Simulation summary

According to r²SCAN, without spin-orbit coupling, averaged at 300 K, over all directions, ordered ZnSe0.25S0.75 (R3m, #160) has an average hole effective mass of 0.90 m0.